Na₃Sr₃GaP₄ in P6₃mc
functional: r2SCAN+rVV10
entropy of lattice vibrations at 50 K: 37 J/(mol K)
entropy of lattice vibrations at 100 K: 126 J/(mol K)
entropy of lattice vibrations at 200 K: 274 J/(mol K)
entropy of lattice vibrations at 298 K: 373 J/(mol K)
entropy of lattice vibrations at 600 K: 559 J/(mol K)
entropy of lattice vibrations at 1000 K: 697 J/(mol K)